Cu₃K₂Te₃ (space group P4/nmm, no. 129) was studied in r2SCAN, where its unit-cell volume (Z = 2) equals 422.7 Å³. Within r2SCAN, Ti₃C₂ (space group P3̄m1, no. 164) is found to have a unit-cell volume (5 atoms) of 60.35 Å³. TiAsTe (space group C2/m) was studied in r2SCAN+SOC, where its unit-cell volume (12 atoms) equals 244.0 Å³ and its volume per atom equals 20.33 Å³. Hf₃Sc₂YC₆ (space group C2/m, no. 12) was studied in r2SCAN, where its unit-cell volume (Z = 2) equals 316.6 Å³.